When NaSbCl₂F₄ (space group P4₂/m, No. 84) is calculated with r2SCAN shifted to the HSE06 gap, the ordinary refractive index at 589 nm is 1.56 and the refractive index at 589 nm for light polarized along c is 1.49.
When YZr₂N₃ (space group Immm, No. 71) is calculated with DFT (r2SCAN), the theoretical density is 6.79 g/cm3, the energy relative to competing phases is 34 meV/atom and the density of states at the Fermi level is 0.27 per eV per atom.
When Co₄AgPd (space group P4/mmm, No. 123) is calculated with DFT (r2SCAN), the V/N is 12.7 A^3/atom.
When NbPt₃ (space group P4/mmm, No. 123) is calculated with DFT (r2SCAN), the formation enthalpy is -0.48 eV/atom.
We ran r2SCAN+U+rVV10 on VOBr₂ (vanadium oxydibromide) (space group Immm, No. 71) and found that its modulus of the oxygen nuclear quadrupole coupling e²Qq/h is 0.463 MHz, its highest nuclear quadrupole resonance frequency of oxygen is 0.139 MHz, its electric field gradient (EFG) Vzz at bromine nuclei is -22.9 ×10²¹ V/m², its electric field gradient asymmetry η at the bromine nucleus is 0.26, its modulus of the bromine nuclear quadrupole coupling e²Qq/h is 171 MHz and its highest nuclear quadrupole resonance frequency of bromine is 86.5 MHz.
When amorphous HfO₂–Al₂O₃ (75.8 mol% HfO₂, 24.2 mol% Al₂O₃) is calculated with r2SCAN with HSE06's shift (remark: a learned potential made the glass), the calculated E_Tauc is 5.651 eV and the index of refraction at 633 nm is 1.964.
When CrVO4-type iron vanadate is calculated with r2SCAN+U, the average QTAIM charge of Fe is 2.00 e, the average QTAIM charge of V is 2.29 e and the average QTAIM charge of O is -1.07 e.
When K2C2O4 (space group Pbam) is calculated with DFT (r2SCAN), the dimensionless Fröhlich coupling strength for electrons is 6.30, the hole Fröhlich coupling constant is 10.0 and the mean longitudinal optical phonon energy is 36 meV.
When Cs3RbW2S8 (space group P-3m1) is calculated with r2SCAN+rVV10, the number of 5p electrons per cesium atom in filled states is 6.0, the occupied Cs 5p band center relative to the valence band maximum is -7.37 eV, the number of 4p electrons per rubidium atom in filled states is 6.0, the occupied Rb 4p band center relative to the valence band maximum is -9.88 eV, the number of 5d electrons per tungsten atom in filled states is 4.6 and the number of 3p electrons per sulfur atom in filled states is 4.7.
When rock-salt HfN (space group Fm-3m) (+5.4% shear strain between [110] and [001]) is calculated with DFT (r2SCAN), the average nearest-neighbour interatomic distance is 2.263 angstrom, the smallest first-neighbour distance of hafnium is 2.263 angstrom and the distance from hafnium to the furthest atom in its first coordination sphere is 2.264 angstrom.
When Ti₅TaC₅ (space group C2/m, No. 12) is calculated with DFT (r2SCAN), the formation enthalpy is -0.94 eV/atom.
When Ta₂NiP (space group P2₁/m, No. 11) is calculated with DFT (r2SCAN), the number of 5d electrons per tantalum atom in filled states is 4.2, the centroid of the occupied Ta 5d PDOS (EF = 0) is -2.92 eV, the number of 3d electrons per nickel atom in filled states is 8.7, the centroid of the occupied Ni 3d PDOS (EF = 0) is -2.80 eV, the number of 3p electrons per phosphorus atom in filled states is 3.7 and the centroid of the occupied P 3p PDOS (EF = 0) is -5.59 eV.